First-principles data

## Rh3Ca2 (Immm, No. 71)
r2SCAN+rVV10 results
remark: other calculations of this phase find no net moment
net magnetic moment: 1.40 μB per formula unit

## Sn4Ag3Cu3Si6P12 (C2, No. 5)
HSE06 results
magnetic moment per formula unit: 0.00 μB

## WNiRbCl6 (P2221, No. 17)
r2SCAN+U+rVV10 results
magnetic moment: 0.00 μB per formula unit

## Al2EuSi2 (P-3m1, No. 164)
PBE results
total spin moment: 6.87 μB per formula unit

## PtCo3Fe (P21/m, No. 11)
r2SCAN+rVV10 results
net moment: 8.93 μB/formula unit

## Ba5Ta2Nb2O15 (P-3m1)
r2SCAN results
total magnetic moment per formula unit: 0.00 μB

## Ga2HgSi2Se2 (R-3m, No. 166)
r2SCAN+rVV10 results
total magnetic moment: 0.00 μB/formula unit

## trechmannite (AgAsS2)
r2SCAN+rVV10 results
net moment per formula unit: 0.00 μB

## IrCo2V (P4/mmm, No. 123)
r2SCAN results
net magnetic moment: 1.7 μB per formula unit

## Ta2Ba5O10 (Pm, No. 6)
r2SCAN results
magnetic moment: 0.00 μB/formula unit

## WTi3O (P4/mmm, No. 123)
r2SCAN results
remark: the magnetic order is undecided
net magnetic moment: 0.00 μB/formula unit

## GaSi2PO2N4 (P1, No. 1)
r2SCAN results
net magnetic moment: 0.00 μB per formula unit

## Mn3O8 (P-3)
r2SCAN+U results
magnetic moment per formula unit: 5.00 μB

## BiCu2Pt (F-43m, No. 216)
PBEsol results
magnetic moment per formula unit: 0.00 μB

## LiMnTe2 (Pbcn)
r2SCAN results
magnetic moment: 4.02 μB per formula unit

## WTiCa2O6 (P21/c, No. 14)
r2SCAN+U+rVV10 results
total spin moment: 0.00 μB/formula unit